Simulation summary

CaNi4B (P6/mmm) by DFT-r2SCAN => cell volume V 146.4 Å³, number of formula units Z 2, volume per atom 12.20 Å³
Fe2MnGa (Fm-3m) by RPBE => unit-cell volume (Z = 4) 188.8 Å³
AlIn2Sc2N5 (#160) by DFT-PBEsol => unit cell volume (hexagonal axes) 335.1 Å³, number of formula units Z 3
TiSiO4 (titanium orthosilicate) (#4) by DFT-PBE => unit cell volume (Z = 2) 230.0 Å³
AuNiTi4 (#123) by PET-OMat-S (machine-learned potential) => volume of the conventional unit cell 95.52 Å³, number of formula units Z 1
CsAg2F3 (Immm) by WC => unit cell volume (12 atoms) 220.9 Å³, volume per atom 18.41 Å³
GeZrSi2O8 (#119) by DFT-PBE => unit cell volume 252.3 Å³, number of formula units Z 2
Ti2MnTe6 (#12) by r²SCAN+rVV10 => conventional cell volume 488.7 Å³, number of formula units Z 2, volume per atom 27.15 Å³
Al4MoTi (#38) by PET-OMAD-S (machine-learned potential) => unit cell volume 183.1 Å³, number of atoms in the cell 12, volume per atom 15.26 Å³
ZnWS4 (P2/c) by DFT-r2SCAN => volume of the conventional unit cell (Z = 2) 258.4 Å³, volume per atom 21.53 Å³
V9O17 (#1) by r²SCAN+U => unit cell volume (52 atoms) 521.6 Å³
MnPS3 (manganese phosphorus trisulfide) (#12) by rev-vdW-DF2 => unit cell volume 371.8 Å³, number of atoms in the cell 20
YAc3Cs4Te8 (#12) by DFT-r2SCAN => volume of the conventional unit cell 1437 Å³, number of atoms in the cell 32
Pt3SnSe8 (#12) by PBE+D3(BJ) => unit cell volume (24 atoms) 505.7 Å³, volume per atom 21.07 Å³
YPt3B2 (P6/mmm) by BEEF-vdW => volume of the conventional unit cell (Z = 1) 86.14 Å³
ScAgCs2Cl6 (#225) by DFT-PBE => unit cell volume (Z = 4) 1190 Å³, volume per atom 29.76 Å³